Simulation summary

Crystal  Space group  System  Theory  Remark  Result
NiAl4  I4/m  +1.2% biaxial strain in the (001) plane  PBEsol+DMFT  -  electronic specific heat coefficient Cel/T 5.620 mJ/(mol K²)
Cd2TeSe  I-42d  -  r2SCAN, harmonic  -  r2SCAN ratio of the top to the bottom of the first phonon gap (1 if gapless) 1.05; zero-point energy (r2SCAN) 20.5 meV atom⁻¹; r²SCAN-calculated S_vib at 298 K 182.0 J/(mol K)
cobalt dioxide (CoO2)  Pnma  -  r2SCAN, quasi-harmonic to first order, at constant pressure, with the electrons' part, if any  -  r2SCAN isobaric heat capacity at 300 K 50.1 J/(mol K)
Al₂Pd₉Ti  P4/mmm  -  r2SCAN  -  energy above the ground-state hull 19 meV atom⁻¹; cohesion energy 4.70 eV/atom; total DOS at the Fermi energy 0.60 per eV per atom; γ_band 16.9 mJ/(mol K²); mass per unit volume 10.04 g cm⁻³
amorphous Si86B14 oxynitride with 79% N  -  -  r2SCAN+rVV10  a learned potential made the glass  S_vib(300 K) 1.21 k_B per atom; zero-point energy 114 meV atom⁻¹
Al₂SrP₂  P6₃/mmc  -  r2SCAN  -  S_vib at 50 K 8.0 J/(mol K); S_vib at 100 K 34.0 J/(mol K); S_vib at 200 K 87.5 J/(mol K); S_vib at 298 K 129.0 J/(mol K); S_vib at 600 K 210.5 J/(mol K); S_vib at 1000 K 273.0 J/(mol K)
NbZnAl2  I-4m2  -  r2SCAN  -  energy above the ground-state hull 95 meV atom⁻¹; cohesion energy 4.08 eV/atom; total DOS at the Fermi energy 0.35 per eV per atom; γ_band 3.32 mJ/(mol K²); mass per unit volume 5.65 g cm⁻³
AgIrAsO6  P-31c  -  r2SCAN  -  energy above the ground-state hull 47 meV atom⁻¹; cohesion energy 4.15 eV/atom; total DOS at the Fermi energy 0.33 per eV per atom; γ_band 7.11 mJ/(mol K²); mass per unit volume 7.39 g cm⁻³; ΔHf (incl. SOC) -0.838 eV/atom
InZr₄C₂  Cmcm  -  r2SCAN, quasi-harmonic to first order, at constant pressure, with the electrons' part, if any  -  r2SCAN isobaric heat capacity at 300 K 154.0 J/(mol K)
amorphous Hf–Sr–O (22.2 at.% Hf, 16.7 at.% Sr and 61.1 at.% O)  -  -  r2SCAN+rVV10  a learned potential made the glass  S_vib(300 K) 2.80 k_B per atom; zero-point energy 59.3 meV atom⁻¹
ordered Sc₀.₅In₀.₂₅Al₀.₂₅N  R3̄m  -  PET-OMAD-S (machine-learned potential)  -  softest optical mode frequency at q = 0 (negative if unstable) 117.5 1/cm; average linear thermal expansion coefficient at 300 K 9.341 ppm/K; linear thermal expansivity normal to the c-axis at 300 K 10.47 ppm/K; linear expansion coefficient α∥c at 300 K 7.074 ppm/K; Grüneisen parameter at 300 K 1.947; Cp at 300 K 39.02 J/(mol K)
IrFe₂Hf₃  P4/mmm  -  r2SCAN  -  energy above the ground-state hull 85 meV atom⁻¹; cohesion energy 6.37 eV/atom; total DOS at the Fermi energy 0.40 per eV per atom; γ_band 5.70 mJ/(mol K²); mass per unit volume 14.33 g cm⁻³; ΔHf (incl. SOC) -0.457 eV/atom
MoFe2Pt9  P4/mmm  -  r2SCAN  -  energy above the ground-state hull 25 meV atom⁻¹; cohesion energy 5.79 eV/atom; total DOS at the Fermi energy 0.68 per eV per atom; γ_band 19.3 mJ/(mol K²); mass per unit volume 18.26 g cm⁻³; ΔHf (incl. SOC) -0.264 eV/atom
PtFe₄Ti  F4̄3m  -  r2SCAN  -  energy above the ground-state hull 84 meV atom⁻¹; cohesion energy 5.09 eV/atom; total DOS at the Fermi energy 0.95 per eV per atom; γ_band 13.44 mJ/(mol K²); mass per unit volume 9.92 g cm⁻³; ΔHf (incl. SOC) -0.250 eV/atom
HfPuRb₂Te₄  P2/m  -  r2SCAN+rVV10  -  energy above the ground-state hull 33 meV atom⁻¹; cohesion energy 4.00 eV/atom; total DOS at the Fermi energy 0.49 per eV per atom; γ_band 9.20 mJ/(mol K²); mass per unit volume 6.47 g cm⁻³; ΔHf (incl. SOC) -1.219 eV/atom
CdSrO₂  R3̄m  -  PBEsol  -  entropy (298.15 K) 111.16 J/(mol K); average high-frequency dielectric constant 4.906; polarization-averaged long-wavelength refractive index 2.215; signed birefringence (nε − nω) -0.078